Calculated properties

Q: What does r²SCAN+SOC give for C13H9Cl2N5 (P-1)?
A: The SOC-induced valence-band spin splitting is 0.00 meV, the α (VB spin splitting) is 0.00 eV Å, the SOC-induced conduction-band spin splitting is 0.00 meV and the conduction-band spin-splitting coefficient α is 0.00 eV Å.

Task: estimate the r²SCAN+SOC result for rhombohedral Rb2Sn2O3 (rubidium tin oxide) (R-3m, No. 166).
Answer: SOC-induced valence-band spin splitting 0.00 meV, α (VB spin splitting) 0.00 eV Å, SOC-induced conduction-band spin splitting 0.00 meV and conduction-band spin-splitting coefficient α 0.00 eV Å

Task: estimate the r²SCAN+SOC result for orthorhombic Tl2CaO4 (thallium calcium oxide) (Cmcm, No. 63).
Answer: SOC-induced valence-band spin splitting 0.00 meV, α (VB spin splitting) 0.00 eV Å, SOC-induced conduction-band spin splitting 0.00 meV and conduction-band spin-splitting coefficient α 0.00 eV Å

Task: estimate the r²SCAN+SOC result for fibrous red phosphorus.
Answer: SOC-induced valence-band spin splitting 0.00 meV, α (VB spin splitting) 0.00 eV Å, SOC-induced conduction-band spin splitting 0.00 meV and conduction-band spin-splitting coefficient α 0.00 eV Å

Task: estimate the r²SCAN+SOC result for Ga2Se5 (I4/m).
Answer: SOC-induced valence-band spin splitting 0.00 meV, α (VB spin splitting) 0.00 eV Å, SOC-induced conduction-band spin splitting 0.00 meV and conduction-band spin-splitting coefficient α 0.00 eV Å

Task: estimate the r²SCAN+SOC result for cubic Nb-Ir-Cu-In compound NbIrCuIn (F-43m, No. 216).
Answer: SOC-induced valence-band spin splitting 0.00 meV, α (VB spin splitting) 0.09 eV Å, SOC-induced conduction-band spin splitting 12 meV and conduction-band spin-splitting coefficient α 0.19 eV Å

Q: What does r²SCAN+SOC give for rhombohedral KCd2Zn2P3 (potassium cadmium zinc phosphide) (R-3m, No. 166)?
A: The SOC-induced valence-band spin splitting is 0.00 meV, the α (VB spin splitting) is 0.00 eV Å, the SOC-induced conduction-band spin splitting is 0.00 meV and the conduction-band spin-splitting coefficient α is 0.00 eV Å.

Task: estimate the r²SCAN+SOC result for orthorhombic AuPClF3 (Pnma, No. 62).
Answer: SOC-induced valence-band spin splitting 0.00 meV, α (VB spin splitting) 0.00 eV Å, SOC-induced conduction-band spin splitting 0.00 meV and conduction-band spin-splitting coefficient α 0.00 eV Å

Q: What does r²SCAN+SOC give for orthorhombic niobyl phosphate (Pnma, No. 62)?
A: The SOC-induced valence-band spin splitting is 0.00 meV, the α (VB spin splitting) is 0.00 eV Å, the SOC-induced conduction-band spin splitting is 0.00 meV and the conduction-band spin-splitting coefficient α is 0.00 eV Å.

Q: What does r²SCAN+SOC give for tetragonal SrPbF4 (strontium lead fluoride) (P4/mmm, No. 123)?
A: The SOC-induced valence-band spin splitting is 0.00 meV, the α (VB spin splitting) is 0.00 eV Å, the SOC-induced conduction-band spin splitting is 0.00 meV and the conduction-band spin-splitting coefficient α is 0.00 eV Å.

Q: What does r²SCAN+SOC give for rhombohedral CaBi2PdO6 (calcium bismuth palladium oxide) (R3, No. 146)?
A: The SOC-induced valence-band spin splitting is 0.00 meV, the SOC-induced conduction-band spin splitting is 38 meV and the conduction-band spin-splitting coefficient α is 0.33 eV Å.

Q: What does r²SCAN+SOC give for rhombohedral Ra2NF (R-3m, No. 166)?
A: The SOC-induced valence-band spin splitting is 0.00 meV, the α (VB spin splitting) is 0.00 eV Å, the SOC-induced conduction-band spin splitting is 0.00 meV and the conduction-band spin-splitting coefficient α is 0.00 eV Å.

Q: What does r²SCAN+SOC give for triclinic C15H16O2S2 (P-1, No. 2)?
A: The SOC-induced valence-band spin splitting is 0.00 meV, the α (VB spin splitting) is 0.00 eV Å, the SOC-induced conduction-band spin splitting is 0.00 meV and the conduction-band spin-splitting coefficient α is 0.00 eV Å.

Task: estimate the r²SCAN+SOC result for orthorhombic K3GaSb2 (potassium gallium antimonide) (Ibam, No. 72).
Answer: SOC-induced valence-band spin splitting 0.00 meV, α (VB spin splitting) 0.00 eV Å, SOC-induced conduction-band spin splitting 0.00 meV and conduction-band spin-splitting coefficient α 0.00 eV Å

Q: What does r²SCAN+SOC give for triclinic C30H39N3O7 (P1, No. 1)?
A: The SOC-induced valence-band spin splitting is 0.00 meV and the SOC-induced conduction-band spin splitting is 0.00 meV.

Q: What does r²SCAN+SOC give for monoclinic CaGa2As2 (calcium gallium arsenide) (P2/m, No. 10)?
A: The SOC-induced valence-band spin splitting is 0.00 meV, the α (VB spin splitting) is 0.00 eV Å, the SOC-induced conduction-band spin splitting is 0.00 meV and the conduction-band spin-splitting coefficient α is 0.00 eV Å.

Task: estimate the r²SCAN+SOC result for trigonal NaTl3Cr2O8 (sodium thallium chromium oxide) (P-3m1, No. 164).
Answer: SOC-induced valence-band spin splitting 0.00 meV, α (VB spin splitting) 0.00 eV Å, SOC-induced conduction-band spin splitting 0.00 meV and conduction-band spin-splitting coefficient α 0.00 eV Å

Task: estimate the r²SCAN+SOC result for triclinic C4H18Cl6Hg3N2O2S2 (P-1, No. 2).
Answer: SOC-induced valence-band spin splitting 0.00 meV, α (VB spin splitting) 0.00 eV Å, SOC-induced conduction-band spin splitting 0.00 meV and conduction-band spin-splitting coefficient α 0.00 eV Å

Q: What does r²SCAN+SOC give for orthorhombic RbAgCO3 (Ibca, No. 73)?
A: The SOC-induced valence-band spin splitting is 0.00 meV, the α (VB spin splitting) is 0.00 eV Å, the SOC-induced conduction-band spin splitting is 0.00 meV and the conduction-band spin-splitting coefficient α is 0.00 eV Å.

Task: estimate the r²SCAN+SOC result for cubic Cs-Rb-K-Bi compound CsRbKBi (F-43m, No. 216).
Answer: SOC-induced valence-band spin splitting 0.00 meV, α (VB spin splitting) 0.05 eV Å and SOC-induced conduction-band spin splitting 0.00 meV

Task: estimate the r²SCAN+SOC result for tetragonal C20H20AgF6N4P (I-4, No. 82).
Answer: SOC-induced valence-band spin splitting 1 meV and SOC-induced conduction-band spin splitting 0.00 meV

Task: estimate the r²SCAN+SOC result for triclinic RbBa(BF4)F2 (P1, No. 1).
Answer: SOC-induced valence-band spin splitting 0.00 meV and SOC-induced conduction-band spin splitting 0.00 meV

Task: estimate the r²SCAN+SOC result for orthorhombic Te6O11Br2 (Cmcm, No. 63).
Answer: SOC-induced valence-band spin splitting 0.00 meV, α (VB spin splitting) 0.00 eV Å, SOC-induced conduction-band spin splitting 0.00 meV and conduction-band spin-splitting coefficient α 0.00 eV Å

Q: What does r²SCAN+SOC give for monoclinic InSbSe (Cm, No. 8)?
A: The SOC-induced valence-band spin splitting is 50 meV, the SOC-induced conduction-band spin splitting is 18 meV and the conduction-band spin-splitting coefficient α is 0.47 eV Å.

Task: estimate the r²SCAN+SOC result for C10H6F2N4 (P-1).
Answer: SOC-induced valence-band spin splitting 0.00 meV, α (VB spin splitting) 0.00 eV Å, SOC-induced conduction-band spin splitting 0.00 meV and conduction-band spin-splitting coefficient α 0.00 eV Å

Q: What does r²SCAN+SOC give for orthorhombic Ca2ZnMoN4 (calcium zinc molybdenum nitride) (Pmn2_1, No. 31)?
A: The SOC-induced valence-band spin splitting is 0.00 meV and the SOC-induced conduction-band spin splitting is 17 meV.

Q: What does r²SCAN+SOC give for monoclinic Cs2ZrBr4F2 (C2/m, No. 12)?
A: The SOC-induced valence-band spin splitting is 0.00 meV, the α (VB spin splitting) is 0.00 eV Å, the SOC-induced conduction-band spin splitting is 0.00 meV and the conduction-band spin-splitting coefficient α is 0.00 eV Å.

Q: What does r²SCAN+SOC give for monoclinic LiAg5F6 (lithium silver fluoride) (C2/m, No. 12)?
A: The SOC-induced valence-band spin splitting is 0.00 meV, the α (VB spin splitting) is 0.00 eV Å, the SOC-induced conduction-band spin splitting is 0.00 meV and the conduction-band spin-splitting coefficient α is 0.00 eV Å.

Q: What does r²SCAN+SOC give for monoclinic PtGeSeS2 (C2/m, No. 12)?
A: The SOC-induced valence-band spin splitting is 0.00 meV, the α (VB spin splitting) is 0.00 eV Å, the SOC-induced conduction-band spin splitting is 0.00 meV and the conduction-band spin-splitting coefficient α is 0.00 eV Å.

Task: estimate the r²SCAN+SOC result for monoclinic NaBa2AcTe4 (sodium barium actinium telluride) (P2/m, No. 10).
Answer: SOC-induced valence-band spin splitting 0.00 meV, α (VB spin splitting) 0.00 eV Å, SOC-induced conduction-band spin splitting 0.00 meV and conduction-band spin-splitting coefficient α 0.00 eV Å

Task: estimate the r²SCAN+SOC result for VFeBeAl (F-43m).
Answer: SOC-induced valence-band spin splitting 23 meV and SOC-induced conduction-band spin splitting 0.00 meV

Task: estimate the r²SCAN+SOC result for triclinic C26H30O10 (P-1, No. 2).
Answer: SOC-induced valence-band spin splitting 0.00 meV, α (VB spin splitting) 0.00 eV Å, SOC-induced conduction-band spin splitting 0.00 meV and conduction-band spin-splitting coefficient α 0.00 eV Å